Crystal; Symmetry; Case; Theory; Remark; Result
KBe2MoF8; R-3, no. 148; -; r2SCAN+U; -; "effective density of valence states at 300 K 9.6e+20 per cm³; distance to the next valence band of its spin 0.19 eV; distance to the valence top of the other spin 1.79 eV"
ScInGa2N4; C2/m, no. 12; -; HSE06; -; calculated smallest direct gap 3.066 eV
Re2Co3Al; Cmmm, no. 65; -; r²SCAN; -; "largest atomic moment 1.46 μB; magnetisation 0.00 T; size of the spin polarisation at Fermi level 0.00 %; lead of parallel spins over the best other order -14 meV per magnetic atom"
TiTcRuSb; F-43m, no. 216; -; r²SCAN; -; formation energy -0.55 eV per atom
RhSi(100) [P2_13]/ZnSb2O6(100) [P4_2/mnm]; -; -; r2SCAN+rVV10; this method failed a lab check: work of separation; work of separation 2.28 J/m²
TeO2; C2/c; at 600 K; r2SCAN+rVV10; -; "median speed (heat carriers along the worst direction) 1.2 km/s; median lifetime (heat carriers along the worst direction) 4.9 ps"
LaRhIrO6; P-31c; -; r2SCAN+SOC; -; "magnetic anisotropy constant 22.7 MJ/m³; magnetic anisotropy energy 8.6 meV per magnetic atom"
PbSe(100) [Fm-3m]/Bi2GeTe4(0001) [R-3m], fit 2; -; -; r2SCAN+rVV10; -; "work of separation 0.327 J/m²; shortest distance across 3.56 Å; interface dipole -0.141 eV"